Computed values

Q: What does r2SCAN+rVV10 and r2SCAN give for Ga2Te3 (Imm2) (remark: signs depend on the cell's orientation)?
A: The piezoelectric stress coefficient (e15) is 0.14 C/m², the piezoelectric stress coefficient (e24) is 0.18 C/m², the piezoelectric stress coefficient (e31) is 0.12 C/m², the piezoelectric stress coefficient (e32) is 0.16 C/m² and the piezoelectric stress coefficient (e33) is 0.13 C/m².

Q: What does r2SCAN+rVV10 with HSE06 band edges give for a Sn vacancy in tetragonal SnZn<sub>2</sub>Se<sub>4</sub> (I-4) (remark: further charges may be stable)?
A: The transition level above valence band (-1/-2) is 1.40 eV and the transition level below conduction band (-1/-2) is 0.37 eV.

Q: What does r2SCAN+U give for PbMn7O12 (Im-3)?
A: The field gradient Vzz (Pb) is 0.00 ×10²¹ V/m², the field gradient Vzz (O) is -7.75 ×10²¹ V/m², the field gradient's asymmetry (O) is 0.62, the quadrupole coupling size (O) is 4.80 MHz and the highest NQR line (O) is 1.35 MHz.

Q: What does DFT (r2SCAN) give for orthorhombic InAu (Pnma) (+2.4% [100] uniaxial strain)?
A: The calculated band gap is 0.00 eV.
Experimentally, unstrained InAu (phase not stated) has a band gap of 0 eV (a metal, no gap).

Q: What does r2SCAN+U give for orthorhombic MnZnSiO<sub>4</sub> (Cmcm)?
A: The hole mass (along a) is 0.87 m_e, the hole mass (along c) is 2.9 m_e and the hole mass (along b) is 39 m_e.

Q: What does DFT (r2SCAN) give for orthorhombic GdBaLiO<sub>3</sub> (Cmcm)?
A: The quadrupole coupling size (Ba) is 26.0 MHz, the highest NQR line (Ba) is 14.3 MHz, the field gradient Vzz (Gd) is 13.3 ×10²¹ V/m², the field gradient's asymmetry (Gd) is 0.36, the quadrupole coupling size (Gd) is 408 MHz and the highest NQR line (Gd) is 209 MHz.

Q: What does DFT-PBEsol give for orthorhombic Sn<sub>2</sub>MgCaO<sub>6</sub> (Imm2)?
A: The static dielectric constant is 38.2.

Q: What does DFT (r2SCAN) give for orthorhombic AgBa<sub>2</sub>GeSi<sub>2</sub> (Fmmm)?
A: The interband ε2 (3 eV) is 13 and the interband ε2 (5 eV) is 7.0.

Task: estimate the SevenNet-0+D3(BJ) (machine-learned potential) result for Al3Ga5C2O8 (P1).
Answer: formation energy -1.73 eV/atom

Task: estimate the r2SCAN+rVV10 result for bilayer TcCl3.
Answer: work of separation 0.234 J/m², shear stiffness 11.7 GPa/nm and gap between the layers' outermost nuclei 2.739 Å

Q: What does hybrid DFT (HSE06) give for Na2Mo2O7 (Cmce)?
A: The calculated least direct gap is 4.58 eV.

Q: What does r2SCAN+rVV10 give for tetragonal ScAmSb (P4/nmm)?
A: The resistivity times mean free path along worst axis is 49.4 ×10⁻¹⁶ Ω m² and the spin polarisation of current is 71 %.

Task: estimate the DFT (r2SCAN) result for tetragonal Ru<sub>4</sub>CoSc<sub>5</sub> (P4/mmm).
Answer: plasma frequency 5.45 eV, rms Fermi velocity 5.51 ×10⁵ m/s, resistivity times mean free path 10.2 ×10⁻¹⁶ Ω m², lowest plasma frequency 4.07 eV, highest plasma frequency 6.03 eV and resistivity times mean free path along best axis 8.51 ×10⁻¹⁶ Ω m²

Q: What does DFT (r2SCAN) give for trigonal Cu<sub>2</sub>Mg<sub>2</sub>Ca<sub>3</sub>P<sub>4</sub> (P-3m1) (at 600 kelvin)?
A: The median free path (heat carriers) is 11 nm, the median speed (heat carriers) is 3.1 km/s and the median lifetime (heat carriers) is 3.8 ps.

Q: What does r2SCAN+rVV10 give for trigonal ordered Rb<sub>0.5</sub>Na<sub>0.5</sub>AgSe (P-3m1)?
A: The calculated band gap is 0.52 eV.

Task: estimate the hybrid DFT (HSE06) result for orthorhombic Zr<sub>2</sub>HfN (Immm).
Answer: volume 18.0 Å³/atom